First-principles data

crystal & space group & functional & result \\
\hline
Tl$_6$TaCl$_{12}$ & R$\bar{3}$ & r2SCAN+rVV10 & energy above hull 106 meV/atom; cohesive energy 3.26 eV/atom; states at Fermi level 0.58 per eV per atom; unenhanced Sommerfeld coefficient 26.2 mJ/(mol K²); density 5.26 g/cm³; formation energy with spin-orbit coupling -1.199 eV/atom \\
Zr$_2$TiIn & C2/m & r2SCAN & energy above hull 42 meV/atom; cohesive energy 4.84 eV/atom; states at Fermi level 0.81 per eV per atom; unenhanced Sommerfeld coefficient 7.64 mJ/(mol K²); density 6.69 g/cm³ \\